We ran r2SCAN with HSE06 band edges on Sn on In's site in Bi3InO6 (R-3) (site 3a at 0 0 0, in the growth that favours it most) (remark: further charges may be stable) and found that its formation energy with the Fermi level at midgap is -0.16 eV.
When Ga3BP4 (P-4m2) (+1.5% biaxial strain in the (001) plane) is calculated with LDA, the softest optical mode frequency at q = 0 (negative if unstable) is 86.34 cm-1.
We ran HSE06 on F on O's site in α-quartz SiO2 (P3221) and found that its defect magnetic moment μ in the q = +1 state is 0 Bohr magnetons and its defect magnetic moment μ in the q = -1 state is 0 Bohr magnetons.
We ran r2SCAN+rVV10 on Fr₂ErAgBr₆ (Fm-3m) and found that its me* is 0.29 m_e.
We ran r2SCAN+U ΔSCF, scaled to measurement on SrAl2O4 (P21) and found that its estimated energy of the first Ce³⁺ 4f–5d absorption band is 3.69 eV.
We ran r2SCAN shifted to the HSE06 gap on K2U2O7 (P21/c) and found that its refractive index for 589 nm light polarised parallel to the b-axis is 1.94, its n(589 nm) nearly ⊥ bc is 1.98 and its n (λ = 589 nm, E at 8° to c) is 1.99.
We ran r2SCAN+rVV10 on Sc2CBr2 (R-3m) and found that its Sc–C nearest-neighbor distance is 2.36 Å and its Sc–Br nearest-neighbor distance is 2.72 Å.
We ran HSE06 on CsBe₂UF₈ (R32) and found that its highest U on-site moment magnitude within atom-centered spheres is 2.48 Bohr magnetons.